Formula	Space group	Functional	Result
cubic LiCu3	No. 221	optB86b-vdW	unit cell volume 47.27 Å³; number of atoms in the cell 4; volume per atom 11.82 Å³
trigonal Cd3Zn3SeTe5	No. 156	Stillinger-Weber (force field)	cell volume V (12 atoms) 359.9 Å³
orthorhombic W2GeSi3	No. 38	PET-OMat-S (machine-learned potential)	unit cell volume 169.0 Å³; number of formula units Z 2
orthorhombic MnRhB	No. 62	r²SCAN	cell volume V 136.3 Å³; number of atoms in the cell 12
AlNbO4	P2/c	HISS	unit cell volume 118.2 Å³; number of atoms in the cell 12
orthorhombic Ti2Ag5Au	No. 65	PBEsol	cell volume (Z = 2) 262.8 Å³
tetragonal WTa5Al2	No. 115	r²SCAN	unit cell volume (Z = 1) 135.9 Å³
Zr3RuCu2	P-3m1	r²SCAN	unit cell volume 103.9 Å³; number of atoms in the cell 6
tetragonal Pd2Zn	No. 139	r²SCAN	cell volume V (Z = 2) 85.68 Å³; volume per atom 14.28 Å³
rhombohedral Ca2Zn3S5	No. 160	PET-MAD-S 1.6 (machine-learned potential)	volume of the conventional unit cell (hexagonal axes, 30 atoms) 709.3 Å³
Zr2Ti2W3N7	R3m	PBEsol	conventional cell volume (hexagonal axes) 431.2 Å³; number of atoms in the cell 42
hexagonal AlSi3C3	No. 193	r²SCAN	cell volume V 311.1 Å³; number of formula units Z 4
orthorhombic LaAuSnTe3	No. 63	r²SCAN+rVV10	volume of the unit cell (Z = 4) 736.3 Å³; volume per atom 30.68 Å³
Au3Sn4	C2/m	r²SCAN	volume of the unit cell 336.4 Å³; number of formula units Z 2
tetragonal CaHfPb2O6	No. 99	r²SCAN	volume of the conventional unit cell 146.3 Å³; number of formula units Z 1
hexagonal AcBeGa	No. 194	r²SCAN	volume of the conventional unit cell (Z = 2) 143.6 Å³
cubic TiMnRhGe	No. 216	LDA	cell volume V 203.5 Å³; number of formula units Z 4
tetragonal Sc2ZrIn	No. 123	r²SCAN	unit-cell volume 91.96 Å³; number of atoms in the cell 4
FrBe2BO3F2	R32	BEEF-vdW	unit cell volume (hexagonal axes, 27 atoms) 400.5 Å³; volume per atom 14.83 Å³
monoclinic LuVMo2	No. 10	SevenNet-l3i5 (machine-learned potential)	cell volume 69.40 Å³; number of formula units Z 1; volume per atom 17.35 Å³
orthorhombic Mg6Pt8ZnCd	No. 65	MACE-MPA-0 (machine-learned potential)	cell volume V 509.4 Å³; number of formula units Z 2
beta-Si3N4	-	WC	unit cell volume 147.7 Å³; number of formula units Z 2; volume per atom 10.55 Å³
orthorhombic LiSr2AlO4	No. 36	r²SCAN	conventional cell volume 432.0 Å³; number of formula units Z 4
tetragonal BaMgGa2Al	No. 119	PBEsol	unit cell volume 231.8 Å³; number of formula units Z 2
rhombohedral Pd3InSnSe2	No. 166	SG4	cell volume (hexagonal axes, 21 atoms) 400.8 Å³
monoclinic Cs3VO4	No. 11	r²SCAN	unit-cell volume 371.8 Å³; number of formula units Z 2; volume per atom 23.24 Å³
CO2	Pnma	PET-MAD-S 1.6+D3(BJ) (machine-learned potential)	unit cell volume 170.7 Å³; number of atoms in the cell 12
FeScO3	R32	r²SCAN	cell volume V (hexagonal axes) 326.0 Å³; number of formula units Z 6
orthorhombic AgHgGaSe3	No. 20	r²SCAN+rVV10	conventional cell volume 607.9 Å³; number of formula units Z 4
tetragonal Ti2Co5NiAl4	No. 139	r²SCAN	cell volume V (24 atoms) 286.2 Å³
tetragonal CoPd3N	No. 123	PET-OMat-S (machine-learned potential)	volume of the conventional unit cell 65.37 Å³; number of formula units Z 1
trigonal ordered Ga0.5Al0.5N	No. 156	r²SCAN	conventional cell volume (4 atoms) 43.66 Å³